{"formula": "Hg2SSe", "sg": "P3m1", "xc": "PET-OMAD-S (machine-learned potential)", "cell volume V [Å³]": 216.2, "number of formula units Z": 2, "volume per atom [Å³]": 27.03}
{"formula": "AgInAs2", "sg": "P2/m", "xc": "PET-OMat-S (machine-learned potential)", "cell volume V [Å³]": 94.69, "number of atoms in the cell": 4, "volume per atom [Å³]": 23.67}
{"formula": "Al3GaAs4", "sg": "Pm", "xc": "PET-MAD-S 1.6 (machine-learned potential)", "cell volume V [Å³]": 183.4, "number of formula units Z": 1}
{"formula": "In2PtSr", "sg": "Cmcm", "xc": "r²SCAN", "cell volume V [Å³]": 393.0, "number of atoms in the cell": 16}
{"formula": "Cu2InAl3", "sg": "Fmm2", "xc": "PET-OMat-S (machine-learned potential)", "cell volume V [Å³]": 388.6, "number of formula units Z": 4, "volume per atom [Å³]": 16.19}
{"formula": "Au6TiHf", "sg": "Pmm2", "xc": "r²SCAN", "cell volume V [Å³]": 139.7, "number of formula units Z": 1}
{"formula": "Nb2Pt2SSe7", "sg": "Pm", "xc": "PBE+D3(BJ)", "cell volume V [Å³]": 243.8, "number of formula units Z": 1}
{"formula": "HfZrNb2Si2", "sg": "I4mm", "xc": "PET-MAD-S 1.6 (machine-learned potential)", "cell volume V (12 atoms) [Å³]": 215.6}
{"formula": "HoMn2Co3As3", "sg": "Cmcm", "xc": "PBE", "cell volume V [Å³]": 535.3, "number of atoms in the cell": 36}
{"formula": "Ti2ZrHfO8", "sg": "Pmm2", "xc": "r²SCAN", "cell volume V [Å³]": 126.2, "number of formula units Z": 1}
{"formula": "PdZn7Ge8As12P4", "sg": "P1", "xc": "r²SCAN", "cell volume V (32 atoms) [Å³]": 698.6, "volume per atom [Å³]": 21.83}
{"formula": "Li2LuCu2Te4", "sg": "R-3m", "xc": "r²SCAN+D4", "cell volume V (hexagonal axes, Z = 3) [Å³]": 703.1}
{"formula": "NbKO3", "sg": "Pm-3m", "xc": "AFQMC", "cell volume V [Å³]": 63.21, "number of atoms in the cell": 5}
{"formula": "PbCsSb", "sg": "P63mc", "xc": "PBEsol", "cell volume V [Å³]": 251.5, "number of atoms in the cell": 6}
{"formula": "ZrTiN2", "sg": "P4/mmm", "xc": "PBE", "cell volume V (4 atoms) [Å³]": 43.89, "volume per atom [Å³]": 10.97}
{"formula": "D0a Ni3Nb", "xc": "r²SCAN", "cell volume V (Z = 2) [Å³]": 96.30}